Computed values

CeAsO4 (cerium arsenate) (space group I41/amd) by r2SCAN+U => electron effective mass in the ab plane 19 m_e, c-axis electron effective mass 5.0 m_e
Cs2GeOSeS (space group C2/m) by r2SCAN+rVV10 => electron mass parallel to the a-axis 0.34 m_e, electron effective mass perpendicular to the ab plane 0.41 m_e, b-axis electron effective mass 0.74 m_e
CuTlO (space group I-4m2) by r²SCAN => electron effective mass in the ab plane 0.45 m_e, c-axis electron effective mass 0.68 m_e
Rb2HPO4·2H2O (space group P21/c) by r²SCAN => effective electron mass at 8° to the [10−1] direction 0.47 m_e, me* perpendicular to that axis 0.50 m_e
SnTl2S3 (space group C2/m) by r2SCAN+rVV10 => b-axis electron effective mass 0.27 m_e, effective mass of electrons at an angle of 9° to the crystallographic c axis 0.38 m_e, electron effective mass at 9° from the normal to the bc plane 0.59 m_e
C18H17N3OS (space group P-1) by r2SCAN+rVV10 => effective electron mass at 4° to the [01−1] direction 1.4 m_e, effective electron mass at 11° to the [1−1−1] direction 6.7 m_e, effective electron mass at 21° to the [110] direction 26 m_e
SnTlIF2 (space group P21/m) by r2SCAN+rVV10 => me* along [101] 0.40 m_e, b-axis electron effective mass 0.52 m_e, effective electron mass at 18° to the [10−1] direction 1.6 m_e
PaAg2LiS4 (space group P2/m) by r²SCAN => b-axis electron effective mass 3.1 m_e, me* along [101] 4.2 m_e, me* along [10−1] 33 m_e